First-principles data

Au3NbSe3Te in R3m was studied in PET-OMat-S+D3(BJ) (machine-learned potential), where its formation energy equals -0.2 eV/atom.

Sn3ZrSe8 in P-3m1 was studied in DFT-PBEsol (remark: doubtful: it includes the strain energy of another functional's geometry), where its formation energy equals -0.6 eV/atom.

Within DFT-r2SCAN, Cu14MnSi in Amm2 is found to have a formation energy of 0.0 eV/atom.

Within DFT-HSE06, ThSi (thorium monosilicide) in Pnma is found to have a formation energy of -0.8 eV/atom. As measured, it has a formation enthalpy of -128 kJ/mol, or -0.6633 eV/atom (orthorhombic, 298 K).

Within r2SCAN+rVV10, AgBr6ScTl in C2 is found to have a formation energy of -1.1 eV/atom.

Within SOGGA, CaGa2Bi2O7 in R32 (remark: doubtful: it includes the strain energy of another functional's geometry) is found to have a formation energy of -1.8 eV/atom.

Within r2SCAN+rVV10, C5H8O5Zn in P2_1/c is found to have a formation energy of -0.8 eV/atom.

Mg3La4Ge in P4/mmm was studied in PET-OMAD-S (machine-learned potential), where its formation energy equals -0.4 eV/atom.

Within DFT-r2SCAN, Hf2Te3 in R-3 is found to have a formation energy of -0.9 eV/atom.

BaRhInSn in R3m was studied in TM (remark: doubtful: it includes the strain energy of another functional's geometry), where its formation energy equals -0.5 eV/atom.

Within vdW-DF3-opt1, TiRuCN in I-4m2 is found to have a formation energy of -0.4 eV/atom.

alpha-tungsten hexachloride was studied in DFT (LDA), where its formation energy equals -1.1 eV/atom. Measurements on it find a formation enthalpy of -602.5 kJ/mol (298 K).

Within PET-MAD-S 1.6 (machine-learned potential), ordered Ga0.75Al0.25As in Pmm2 is found to have a formation energy of -0.5 eV/atom.

Within LAK, AuCo4Sn5 in P4/mmm (remark: doubtful: it includes the strain energy of another functional's geometry) is found to have a formation energy of 0.4 eV/atom.

Within r2SCAN+rVV10, C16H14CdN6S4 in P-1 is found to have a formation energy of 0.0 eV/atom.

ordered Cd0.5Zn0.5Se in Pmn2_1 was studied in r2SCAN+rVV10, where its formation energy equals -0.8 eV/atom.

GdOsRhSi2 in I-4m2 was studied in DFT-r2SCAN, where its formation energy equals -1.0 eV/atom.

Within DFT-r2SCAN, Zr6SiBi2 in P-62m is found to have a formation energy of -0.6 eV/atom.

CaLa5 in P4/mmm was studied in DFT-r2SCAN, where its formation energy equals 0.0 eV/atom.

Within DFT-r2SCAN, ordered Sn0.875Si0.125 in P-4m2 is found to have a formation energy of 0.1 eV/atom.

corundum-type gallium oxide was studied in DFT-HSE06, where its formation energy equals -1.9 eV/atom. When Ga2O3 (C2/m) is measured, the formation enthalpy is -2.24 eV/atom (298 K).

HfScZn4 in P4/mmm was studied in SOGGA, where its formation energy equals -0.2 eV/atom.

Cr2Ge2Np in Immm was studied in DFT-r2SCAN, where its formation energy equals -0.3 eV/atom.

Co10CuPd in P-6m2 was studied in DFT-r2SCAN (remark: doubtful: it includes the strain energy of another functional's geometry), where its formation energy equals 0.1 eV/atom.

Within DFT-PBEsol, As2Mg2Zn in P3m1 is found to have a formation energy of -0.5 eV/atom.

Pd5Rh4Si4 in I4/m was studied in DFT-r2SCAN, where its formation energy equals -0.6 eV/atom.

Within DFT-r2SCAN, Cd2Pb3S5 in C2/m is found to have a formation energy of -0.7 eV/atom.

Within DFT-PBEsol, Tl3VO4 (thallium(I) orthovanadate) in Imm2 is found to have a formation energy of -1.5 eV/atom.

Sc2S5 in Cc was studied in r2SCAN+rVV10, where its formation energy equals -1.4 eV/atom.

Within DFT-r2SCAN, Ge3La2Pd4Y in P-4m2 is found to have a formation energy of -0.9 eV/atom.

Within DFT-HSE06, GaTi3 in Cmcm is found to have a formation energy of -0.3 eV/atom.

Within MACE-MPA-0 (machine-learned potential), HfZr2C2 in P3m1 is found to have a formation energy of -0.7 eV/atom.